Computed values

Crystal & Space group & Theory & Excess of the smallest direct bandgap over the fundamental bandgap at the DD-r2SCANH level [eV] \\
\hline
Li₂B₂O₃F₂ & P2₁ & DD-r²SCANH & 0.60 \\
Pb₂SnF₆ & Imm2 & DD-r²SCANH with spin-orbit coupling & 0.09 \\
ZnCN₂ & I4̄2d & DD-r²SCANH with spin-orbit coupling & 0.43 \\
GeF₂ & Pnma & DD-r²SCANH with spin-orbit coupling & 0.34 \\
K₂HgI₂F₂ & I4/mmm & DD-r²SCANH with spin-orbit coupling & 0.14 \\
kieserite-type MgSeO4·H2O & C2/c & DD-r²SCANH with spin-orbit coupling & 0.00 \\
ordered K₂Hf₀.₅Ti₀.₅O₃ & Cm & DD-r²SCANH with spin-orbit coupling & 0.03 \\
CdTi(BO₃)₂ & R3̄ & DD-r²SCANH with spin-orbit coupling & 0.11 \\